Simulation summary

| compound | space group | method | result |
|---|---|---|---|
| trigonal Hg₃SSe₂ | P3m1 | DFT-r2SCAN | volume of the unit cell (12 atoms) 342.3 Å³; volume per atom 28.52 Å³ |
| monoclinic SnGeSi₄C₄ | Cm | PET-OMAD-S (machine-learned potential) | volume of the unit cell 260.2 Å³; number of formula units Z 2 |
| tetragonal NaAlSi | P4/nmm | DFT-PBE | volume of the unit cell 125.9 Å³; number of atoms in the cell 6 |
| monoclinic Ru₃Cu₂Al₅ | P2/m | DFT-r2SCAN | volume of the unit cell (Z = 1) 131.3 Å³ |